{"compound": "ZrS2 on WSe2", "method": "r²SCAN+rVV10", "interlayer binding energy [meV Å⁻²]": 15.66, "vdW gap width [Å]": 3.374, "potential step due to the interface dipole [eV]": 0.125}
{"compound": "vertical TiNBr/Bi2Te2S heterostructure of monolayers", "method": "r²SCAN+rVV10", "remark": "unreliable, as it has next to no gap", "interlayer binding energy [meV Å⁻²]": 11.73, "vdW gap width [Å]": 3.621}